{"compound": "MnFe", "space_group": "Pmma", "method": "GGA-PBEsol", "unit-cell volume [Å³]": 40.14, "number of atoms in the cell": 4, "volume per atom [Å³]": 10.04}
{"compound": "NbAsSe", "space_group": "Immm", "method": "r2SCAN+SOC", "unit-cell volume (Z = 4) [Å³]": 228.4, "volume per atom [Å³]": 19.04}
{"compound": "Zr₃Nb₂Si₃C", "space_group": "P6₃/mcm", "method": "r²SCAN", "unit-cell volume [Å³]": 289.1, "number of atoms in the cell": 18}
{"compound": "tetragonal BaFe₂As₂", "space_group": "I4/mmm", "method": "GGA-PBE", "remark": "doubtful", "unit-cell volume (Z = 2) [Å³]": 197.7}
{"compound": "YNbO4", "space_group": "F-43m", "method": "HSE", "unit-cell volume (24 atoms) [Å³]": 761.4}
{"compound": "Ca₂AgCu₂", "space_group": "C2/c", "method": "MACE-MPA-0 (machine-learned potential)", "unit-cell volume [Å³]": 438.2, "number of formula units Z": 4}
{"compound": "GaAl3As3Sb", "space_group": "P3m1", "method": "HSE", "unit-cell volume [Å³]": 195.8, "number of formula units Z": 1}
{"compound": "zincblende InP", "space_group": "F4̄3m", "method": "WC", "unit-cell volume (8 atoms) [Å³]": 207.1, "volume per atom [Å³]": 25.89}
{"compound": "TaVO₅", "space_group": "I4mm", "method": "MACE-MPA-0+D3(BJ) (machine-learned potential)", "unit-cell volume (14 atoms) [Å³]": 243.4}
{"compound": "WGa", "space_group": "Cmcm", "method": "GGA-PBEsol", "unit-cell volume (8 atoms) [Å³]": 119.8}
{"compound": "Mn₆Ga₆AlSi₅", "space_group": "P4mm", "method": "r²SCAN", "unit-cell volume (18 atoms) [Å³]": 222.8}
{"compound": "PbBr₂", "space_group": "R3̄m", "method": "rVV10", "unit-cell volume (hexagonal axes, 9 atoms) [Å³]": 321.3}
{"compound": "hawleyite (CdS)", "method": "GGA-PBE", "unit-cell volume [Å³]": 209.3, "number of formula units Z": 4}
{"compound": "AuInSn", "space_group": "F4̄3m", "method": "GGA-PBEsol", "unit-cell volume [Å³]": 287.6, "number of formula units Z": 4}
{"compound": "ZrGe7", "space_group": "Cmcm", "method": "r²SCAN", "unit-cell volume (32 atoms) [Å³]": 678.7}
{"compound": "BaGeO₃", "space_group": "Cmc2₁", "method": "HSE", "unit-cell volume [Å³]": 352.6, "number of atoms in the cell": 20}
{"compound": "RhMgIn3", "space_group": "Pm-3m", "method": "PET-OMat-S (machine-learned potential)", "unit-cell volume (5 atoms) [Å³]": 138.6}
{"compound": "ScMn₃FeIr₅", "space_group": "I4₁md", "method": "r²SCAN", "unit-cell volume [Å³]": 569.6, "number of formula units Z": 4}
{"compound": "CaCoF6", "space_group": "R-3m", "method": "GGA-PBEsol", "remark": "doubtful", "unit-cell volume (hexagonal axes) [Å³]": 269.0, "number of formula units Z": 3}
{"compound": "K₂ScReO₆", "space_group": "Fm3̄m", "method": "r²SCAN", "unit-cell volume (Z = 4) [Å³]": 508.4}
{"compound": "Mg₃GeO₅", "space_group": "P6₃mc", "method": "r²SCAN", "unit-cell volume [Å³]": 203.4, "number of atoms in the cell": 18, "volume per atom [Å³]": 11.30}
{"compound": "ZrPCl", "space_group": "P3m1", "method": "PBE+D3(BJ)", "unit-cell volume [Å³]": 68.76, "number of formula units Z": 1}
{"compound": "Li₂Ge₂S₅", "space_group": "Pmm2", "method": "r2SCAN+D4", "unit-cell volume (Z = 2) [Å³]": 364.9}
{"compound": "HgAlSBr", "space_group": "P3m1", "method": "SOGGA", "unit-cell volume [Å³]": 104.8, "number of atoms in the cell": 4, "volume per atom [Å³]": 26.20}
{"compound": "MgIn₃Ga₂O₈", "space_group": "Imm2", "method": "GGA-PBEsol", "unit-cell volume (28 atoms) [Å³]": 345.8, "volume per atom [Å³]": 12.35}
{"compound": "TaMoN", "space_group": "P4/nmm", "method": "r²SCAN", "unit-cell volume [Å³]": 73.98, "number of atoms in the cell": 6}
{"compound": "L12 TiRh₃", "method": "rev-vdW-DF2", "unit-cell volume [Å³]": 56.00, "number of formula units Z": 1}
{"compound": "Sn₃ZnS₂Se₂", "space_group": "I4/mmm", "method": "GGA-PBE", "unit-cell volume (16 atoms) [Å³]": 391.3}
{"compound": "InGaO₃", "space_group": "R32", "method": "GGA-PBE", "unit-cell volume (hexagonal axes, 30 atoms) [Å³]": 349.4, "volume per atom [Å³]": 11.65}
{"compound": "LiSnP", "space_group": "R3m", "method": "r²SCAN", "unit-cell volume (hexagonal axes) [Å³]": 218.3, "number of atoms in the cell": 9}
{"compound": "Cs2CuFeBr6", "space_group": "I4/mmm", "method": "r2SCANh", "unit-cell volume [Å³]": 604.2, "number of atoms in the cell": 20}
{"compound": "In₂GaSe₂S", "space_group": "P3m1", "method": "rev-vdW-DF2", "unit-cell volume [Å³]": 324.6, "number of atoms in the cell": 12}